First-principles data

Y3Cu2Ag (P4/mmm); r2SCAN meta-GGA; unscreened free-carrier plasma energy ħω_p 4.86 eV; minimum unscreened ħω_p over polarizations 4.64 eV; lowest plasmon frequency 11.83 eV; plasmonic figure of merit −ε′/ε″ at 633 nm 0.54; opaque-surface solar absorptance α_sol 38 %; T_lum (film thickness 10 nm) 50 %
NiMnSc2O6 (P2_1/c); r²SCAN+U; highest lattice vibrational frequency 724 cm^-1; highest zone-centre LO frequency 724 cm^-1; centroid of the phonon DOS 382 cm^-1; θD (from mean phonon frequency) 733 K; max. phononic bandgap width 0 cm^-1; zero-point energy 71.0 meV per atom
CaAg2Ga4 (C2/m); r2SCAN meta-GGA; Ga-site Vzz 3.27 ×10²¹ V/m²; ηQ(Ga) 0.49; Ga quadrupolar coupling constant CQ (absolute value) 13.5 MHz; highest NQR transition frequency for Ga 7.03 MHz
CuNiFe4O8 (C2/m); r²SCAN+U; Cu-projected ⟨ωph⟩ 212 cm^-1; Ni-projected ⟨ωph⟩ 229 cm^-1; Fe-projected ⟨ωph⟩ 255 cm^-1; O-projected ⟨ωph⟩ 438 cm^-1
La3Pd4Sn7 (C2/m); r2SCAN meta-GGA; plasma energy 3.43 eV; root mean square (RMS) electron velocity on the Fermi surface 4.61 ×10⁵ m/s; ρ·λ 20.6 ×10⁻¹⁶ Ω m²; minimum plasma frequency 2.88 eV; maximum plasma frequency 3.67 eV; product of bulk resistivity and mean free path (ρ0λ) along the optimal axis 17.6 ×10⁻¹⁶ Ω m²
FeNb2O7 (Cmmm); r²SCAN+U+rVV10; ρ 4.69 g cm⁻³; formation energy ΔEcp relative to the most competing phases 189 meV per atom
Zr10WSb5 (I422); r2SCAN meta-GGA; imaginary part of the interband dielectric function at 0.5 eV 62; imaginary part of the interband dielectric function at 0.75 eV 52; imaginary part of the interband dielectric function at 1 eV 39; imaginary part of the interband dielectric function at 1.25 eV 29; imaginary part of the interband dielectric function at 1.5 eV 23; imaginary part of the interband dielectric function at 2 eV 19
Y3Ag4Sn4 (Immm); r2SCAN meta-GGA; formation energy -0.54 eV atom⁻¹
ZrMnGe (P-62m); r2SCAN meta-GGA; μ0M 0.65 T; spin polarization P at the Fermi energy 1 %
NbVP (P-62m); r2SCAN meta-GGA; mean Nb Bader volume 14.1 Å3; mean V Bader volume 10.4 Å3; mean P Bader volume 17.2 Å3
PbS2 (I4/mcm), +3.6% uniaxial strain along [100]; r²SCAN+SOC; mean atomic volume 24.0 Å^3/atom
Zr2Al4C5 (R-3m); HSE06 + spin-orbit coupling; σa/τ (undoped, 300 K) 110 ×10¹⁸ per Ω m s; σa/τ (undoped, 600 K) 110 ×10¹⁸ per Ω m s; σa/τ (undoped, 900 K) 120 ×10¹⁸ per Ω m s; intrinsic electrical conductivity in the c direction divided by the relaxation time at 300 K 32 ×10¹⁸ per Ω m s; intrinsic electrical conductivity in the c direction divided by the relaxation time at 600 K 29 ×10¹⁸ per Ω m s; intrinsic electrical conductivity in the c direction divided by the relaxation time at 900 K 26 ×10¹⁸ per Ω m s